Simulation summary

compound, symmetry, system, method, cubic anharmonic force as a percentage of the harmonic force at classical thermal displacements, 4ph percentage of the scattering rate of heat-carrying modes, coherence contribution to lattice thermal conductivity in percent
PtNa2O2, Immm, at T = 600 K, r²SCAN, 28, 21, 3
AlYS3, Pnma, at T = 300 K, r²SCAN, 16, 9, 21